r2SCAN+rVV10 predicts that Laves phase RbBi2 has a 1D u_rms(Rb) at 298 K of 0.150 Å and a 1D u_rms(Bi) at 298 K of 0.126 Å.

r2SCAN+rVV10 predicts that Rb3La3PuS8 in R-3m has a total magnetic moment per atom of 0.27 Bohr magnetons per atom.

r2SCAN+rVV10 predicts that C10H18N2O2 in P-1 has a shear modulus μ of 5.0 GPa, a Young modulus of 13.0 GPa, a Poisson's ratio of 0.30, a crystallographic density Dx of 1.21 g cm⁻³, a modulus of hydrostatic compression of 9.5 GPa and a universal anisotropy index A^U of 3.4.

DFT-r2SCAN predicts that TiFeRh6 in P4/mmm has a DOS(EF) of 0.75 per eV per atom.

DFT (LDA) predicts that magnesium cyanamide in R-3m has a V/N of 10.4 Å³/atom.

r2SCAN+rVV10 gives C10H10Cu3N4O12 in P21/c a fully spin-polarised energy range at the top of the valence band of 0.18 eV and a spin splitting between the conduction band edges of 0.36 eV.

DFT-PBEsol gives VTi2SiC4 in P3m1 a lowest zone-center optical phonon frequency (negative if imaginary) of 90.01 1/cm.

revPBE+D3 predicts that cesium tetrachlorocuprate(II) in Pnma has a compressional wave velocity vp of 2.25 km s⁻¹, a transverse sound speed cT of 1.10 km s⁻¹ and a TD of 112 K.

r2SCAN+U predicts that Y2NiCoO6 in P21/c has a cV(298 K) of 0.494 kJ/(kg K).

DFT-r2SCAN gives HgAuO2 in P-1 a shortest Au–O bond length of 2.00 Å and a shortest Hg–O bond length of 2.12 Å.

MACE-MPA-0 (machine-learned potential) predicts that TaW2Nb2 in I4/mmm has a lowest zone-center optical phonon frequency (negative if imaginary) of 86.20 1/cm.

DFT-r2SCAN predicts that Ca3CuIn3Ge2 in P-62m has a Ca 3d contribution to N(EF) in states per eV per Ca atom of 0.14, a Cu 3d contribution to N(EF) in states per eV per Cu atom of 0.065, an In 5s contribution to N(EF) in states per eV per In atom of 0.069, an In 5p contribution to N(EF) in states per eV per In atom of 0.17, a Ge 4s contribution to N(EF) in states per eV per Ge atom of 0.029 and a Ge 4p contribution to N(EF) in states per eV per Ge atom of 0.20.

r2SCAN+rVV10 predicts that a BaIn2Ge2(0001) slab in P-3m1 has a γ_surf of 0.74 J m-2.

DFT-PBEsol gives Co3PtAl4 in Pmmm (cell parameters taken from Ru3PtAl4) a calculated band gap of 0.00 eV.

r2SCAN+rVV10 predicts that K5AgO2Cl2 in Cmmm has a formation energy relative to the convex hull of 5 meV atom⁻¹, an energy of cohesion of 3.18 eV atom⁻¹ and a crystallographic density Dx of 2.74 g cm⁻³.

DFT-PBEsol predicts that K3H2F in Immm (pressure: 1.5 GPa) (remark: without LO-TO splitting) has a highest phonon wavenumber at q = 0 (without LO–TO splitting) of 741 1/cm.

DFT-r2SCAN gives Fr2TlNbO4 in I-4 a DOS effective mass md* of the conduction band of 1.0 m_e, a Nc at 300 K of 2.7e+19 cm⁻³, an energy distance from the lowest conduction band to the next of 2.09 eV, an effective mass (holes) of 6.1 m_e, a hole DOS effective mass of 15 m_e and an effective DOS Nv (T = 300 K) of 1.5e+21 cm⁻³.

r2SCAN+rVV10 and r2SCAN gives BiTeSe in C2/m a Frohlich coupling strength for holes of 0.422, a stabilisation energy of the hole polaron of 6.1 meV, a hole polaron effective mass of 0.13 m_e and an average energy of the polar longitudinal-optic modes of 14 meV.

DFT-r2SCAN predicts that La2MnIrN4 in I4/mmm has a highest magnetic moment on any atom of 2.65 Bohr magnetons, a magnetization of 0.00 T, a magnitude of the spin polarisation of the Fermi-level density of states of 0.00 % and an energy change from FM to the most stable non-FM ordering of -18 meV per magnetic atom.

DFT-r2SCAN gives Na3Np2MoN6 in C2/m an electron effective mass along [010] of 0.30 m_e and an electron effective mass along a of 0.34 m_e.

r2SCAN+rVV10 gives BaYAgS3 in Cmcm an enthalpy of formation of -1.93 eV atom⁻¹.

In experiments on AlN (wurtzite, P63mc), the bulk modulus is 208 GPa. PET-OMAD-S (machine-learned potential) gives cubic aluminum nitride in F-43m an incompressibility of 194 GPa.

DFT-r2SCAN predicts that MgCdMo2O8 in P2 (cell parameters taken from MgZnMo2O8) has a ⟨dNN⟩ of 1.852 Å and an average Cd-site bond length (6 nearest neighbors) of 2.197 Å.

DFT-r2SCAN predicts that Ca2Pd3Zn in R-3m has a DOS(EF) of 0.30 per eV per atom.

r2SCAN+rVV10 predicts that SrPtAs2O5 in Pnma has a V/N of 15.0 Å³/atom.

DFT-r2SCAN gives a scheelite lutetium niobate(001) slab (t_film = 5.4 Å) a surface ionization potential of 7.67 eV.

DFT-r2SCAN gives Pt4Zn3In in I4/mmm a hyperbolic spectral bandwidth Δ(ħω) of 0.00 eV and an interband ε2 averaged over 800–2500 nm of 17.

r2SCAN+rVV10 gives Rb2RuBr4F2 in C2/m a Vzz at the Rb nucleus of 2.10 ×10²¹ V/m², an EFG asymmetry (Rb) of 0.31, a magnitude of the Rb quadrupole coupling constant of 6.78 MHz, a highest nuclear quadrupole resonance frequency of rubidium of 3.45 MHz, a Vzz at the Ru nucleus of 13.9 ×10²¹ V/m² and an EFG asymmetry (Ru) of 0.00.

DFT-r2SCAN gives OsSbSe in P21/c an electron polaron coupling constant α of 0.553, a polaronic binding energy of a conduction electron of 15 meV, a polaron mass for electrons of 1.7 m_e and an average energy of the polar longitudinal-optic modes of 28 meV.

a dielectric-dependent hybrid + spin-orbit coupling predicts that the lanthanum indate/SrZr0.75Ti0.25O3 interface (substrate: LaInO3(001)) has a valence band offset (LaInO3 relative to SrZr0.75Ti0.25O3) of 0.395 eV, a calculated band gap Eg of LaInO3 of 4.780 eV and a calculated band gap Eg of SrZr0.75Ti0.25O3 of 4.617 eV.

r2SCAN+rVV10 gives CsVPS5 in P-1 an avg. Bader vol. (Cs) of 35.5 Å³, an avg. Bader vol. (V) of 9.2 Å³, an avg. Bader vol. (P) of 9.8 Å³ and an avg. Bader vol. (S) of 30.2 Å³.

r2SCAN + spin-orbit coupling predicts that holes in the valence band of BaSc2F8 in C2/m (remark: The holes are so heavy that they may hop rather than move in bands, which the calculation assumes) has a thermoelectric power at 300 K and a carrier density of 1e+18 cm⁻³ of 824 μV K⁻¹, a thermoelectric power at 300 K and a carrier density of 1e+19 cm⁻³ of 625 μV K⁻¹, a thermoelectric power at 300 K and a carrier density of 1e+20 cm⁻³ of 427 μV K⁻¹ and a thermoelectric power at 300 K and a carrier density of 1e+21 cm⁻³ of 226 μV K⁻¹.